Q: What does PBEsol give for CaTl2Br4 [C2/m, monoclinic]?
A: The total (electronic + ionic) dielectric constant is 12.8.

Task: estimate the HSE06 result for NbVO5(102) surface [P4/nmm, tetragonal] (O (out of VO3) termination above O, a half layer of O, Nb, VO3, O, VO2 (out of VO3) and Nb, from the bulk band edges).
Answer: surface EA 6.53 eV

Task: estimate the r²SCAN+rVV10 result for the Bi2Te2Se/antimonene vdW heterojunction (remark: unreliable, as it has next to no gap).
Answer: interlayer binding energy per unit area 13.09 meV/Å^2 and interlayer distance d 3.643 Å

Q: What does r2SCAN give for Sb substituting for As (site 1 of 2) in In2Al3PAs4 [I-4m2] (1 in 12)?
A: The energy of substitution is 0.76 eV.

Q: What does PBEsol give for wurtzite ZnSe [P63mc, hexagonal]?
A: The highest Γ-point phonon frequency of the simulation cell is 225.1 cm^-1.

Task: estimate the HSE06 with spin–orbit coupling result for electrons in Na2CrO4 [Cmcm].
Answer: Seebeck coefficient at 900 K and a carrier concentration of 1e+18 cm⁻³ -838 uV/K, Seebeck coefficient at 900 K and a carrier concentration of 1e+19 cm⁻³ -640 uV/K, Seebeck coefficient at 900 K and a carrier concentration of 1e+20 cm⁻³ -442 uV/K and Seebeck coefficient at 900 K and a carrier concentration of 1e+21 cm⁻³ -245 uV/K

Task: estimate the r²SCAN with HSE06 band edges result for the Ho_Ca defect in CaPdP2O7 [Imma, orthorhombic] (in the growth that favours it most).
Answer: ΔE_f(q = +1) with the Fermi energy at the VBM 0.17 eV and ΔE_f(q = 0) with the Fermi energy at the VBM 2.25 eV

Task: estimate the DD-RSH-CAM result for S vacancy in Ag3PS4 [Pmn21] (site 4b at 0.22 0.66 0.57) (remark: further charges may be stable).
Answer: (2+/1+) thermodynamic transition level above the valence band edge 0.59 eV, (2+/1+) thermodynamic transition level below the conduction band edge 2.08 eV, (1+/0) thermodynamic transition level above the valence band edge 0.66 eV and (1+/0) thermodynamic transition level below the conduction band edge 2.01 eV

Q: What does r2SCAN give for InPS4 [I-4, tetragonal]?
A: The G-modulus is 13.1 GPa, the Young's modulus of elasticity is 32.9 GPa, the Poisson's ratio (μ) is 0.25, the calculated density is 3.04 g/cm^3, the B is 21.5 GPa and the universal anisotropy factor A_U is 1.7.
When it is measured, the density is 3.16 g/cm³ (tetragonal).

Task: estimate the r²SCAN+rVV10 result for C36H20F8N4O8 [P-1].
Answer: average Bader volume per C atom 9.1 Å³, average Bader volume per H atom 4.8 Å³, average Bader volume per O atom 17.7 Å³, average Bader volume per N atom 13.9 Å³ and average Bader volume per F atom 14.8 Å³

Q: What does r²SCAN+rVV10 with HSE06 band edges give for the tetragonal NdOBr(001)/trigonal Se(10-10) heterojunction (remark: 4f levels left out)?
A: The valence-band offset (NdOBr minus Se) is -2.29 eV and the conduction-band offset (NdOBr minus Se) is 1.63 eV.

Task: estimate the r2SCAN result for Y2Sc3 [R-3m, rhombohedral].
Answer: saturation magnetization 0.24 T and degree of spin polarisation at the Fermi energy 39 %